According to DFT (r2SCAN), Cs3KRu2O8 (space group P-3m1) has a net magnetic moment of 0.00 μB/atom.
At the r²SCAN+rVV10 level, KAgAuBr$_{6}$ (space group P1, #1) shows a net magnetic moment of 0.11 μB/atom.
At the DFT (r2SCAN) level, RbBeUS4 (space group P21/m) shows a net magnetic moment of 0.00 μB/atom.
According to DFT (r2SCAN), Ca$_{2}$RhIrZn (space group Imm2, #44) has a net magnetic moment of 0.11 μB/atom.
At the r²SCAN+U level, orthorhombic lanthanum titanium trioxide (space group Pnma, #62) shows a net magnetic moment of 0.00 μB/atom. As measured, LaTiO3 (phase not stated) has a saturation moment per atom of 0.0014 μB (polycrystal, 4.2 K, weak ferromagnet, approximate value).
According to DFT (r2SCAN), IrGaGe (space group P4mm) has a net magnetic moment of 0.00 μB/atom.
According to r²SCAN+rVV10, Mg$_{2}$GaSn (space group Amm2, #38) has a net magnetic moment of 0.00 μB/atom.
According to SCAN, CoV (space group Pm$\bar{3}$m, #221) has a net magnetic moment of 0.99 μB/atom.
At the hybrid DFT (HSE06) level, PtCuF$_{4}$ (space group Immm, #71) (+3% uniaxial strain along [100], other dimensions held) (remark: doubtful: the k-mesh, or the interpolation on it, may be too coarse) shows a net magnetic moment of 0.11 μB/atom.
According to r²SCAN+rVV10, Fe$_{2}$ZrS$_{7}$ (space group Pmn2$_{1}$, #31) has a net magnetic moment of 0.00 μB/atom.
According to r²SCAN+rVV10, Nd$_{2}$Pd$_{3}$Sb$_{4}$ (space group Pnma, #62) (remark: 4f moments left out) has a net magnetic moment of 0.00 μB/atom.
At the DFT (r2SCAN) level, SrIrSiN (space group P4/nmm, #129) shows a net magnetic moment of 0.00 μB/atom.
At the DFT (r2SCAN) level, Fe8Al2Si (space group C2/m) shows a net magnetic moment of 1.79 μB/atom.
At the r²SCAN+rVV10 level, Na$_{2}$ScSbTe$_{4}$ (space group P2/m, #10) shows a net magnetic moment of 0.00 μB/atom.
At the DFT (r2SCAN) level, Sr$_{2}$Ce$_{2}$Ge$_{2}$O (space group I4/mmm, #139) shows a net magnetic moment of 0.28 μB/atom.
At the DFT (r2SCAN) level, Ti4SiC2 (space group Cmcm) shows a net magnetic moment of 0.00 μB/atom.
At the r²SCAN+rVV10 level, Sc$_{2}$SiSe$_{5}$ (space group C2/m, #12) shows a net magnetic moment of 0.00 μB/atom.
At the DFT (r2SCAN) level, V$_{6}$Mo$_{5}$Co (space group Immm, #71) shows a net magnetic moment of 0.04 μB/atom.
According to DFT (r2SCAN), ScTi$_{2}$Co$_{9}$ (space group R$\bar{3}$m, #166) has a net magnetic moment of 0.93 μB/atom.
At the DFT (r2SCAN) level, Ti$_{3}$Co$_{5}$ (space group P4/mmm, #123) (remark: doubtful: two programs disagree under PBEsol) shows a net magnetic moment of 0.73 μB/atom.
At the r²SCAN+rVV10 level, Rb$_{2}$NpCl$_{2}$F$_{4}$ (space group C2/m, #12) shows a net magnetic moment of 0.33 μB/atom.
At the DFT-PBEsol level, CoRu2Pd (space group P4/mmm) (remark: doubtful) shows a net magnetic moment of 0.28 μB/atom.
At the r²SCAN+U+rVV10 level, Rb2TlMnCl6 (space group P-1) shows a net magnetic moment of 0.00 μB/atom.
At the DFT (r2SCAN) level, KHS2O7 (space group P21/c) shows a net magnetic moment of 0.00 μB/atom.